Simulation summary

With the Bethe-Salpeter equation (on r2SCAN's bands), we obtain for Hf2Ti2V2O13 in Cmm2 (gap: G0W0) a S_1 exciton binding energy (BSE) of 1.152 eV, a splitting between the lowest singlet exciton and the first bright exciton of 779 meV, an offset above S_1 of the lowest singlet exciton that is not optically dark of 616 meV, a total oscillator strength f_tot of the first bright exciton of 0.38 per nm³, a polarization-maximized oscillator strength of the lowest bright excitonic transition of 1.1 per nm³ and an exciton singlet–triplet splitting of 24.5 meV.

With the Bethe-Salpeter equation (on r2SCAN's bands), we obtain for Al2Dy4LiO12Ta in P-1 (gap: G0W0) a S_1 exciton binding energy (BSE) of 1.180 eV, an energy of the first bright exciton relative to the lowest singlet exciton of 148 meV, an offset above S_1 of the lowest singlet exciton that is not optically dark of 0.000 meV, a total oscillator strength f_tot of the first bright exciton of 0.11 per nm³, a polarization-maximized oscillator strength of the lowest bright excitonic transition of 0.3 per nm³ and an exciton singlet–triplet splitting of 192.0 meV.